[DFT-PBEsol] HgSn2C3N6 (C2/m): reciprocal of the direction-averaged inverse hole effective mass = 0.740 m_0
[DFT-r2SCAN] ScCu6Al (Pm-3): formation energy = -0.13 eV per atom
[DFT-r2SCAN] IrBaSi2 (R-3m): ε_2^inter(3 eV) = 6.0, ε_2^inter(5 eV) = 6.0
[DFT-r2SCAN] Ge2Si3 (R3m): lowest zone-center optical phonon frequency (negative if imaginary) = 63.47 cm-1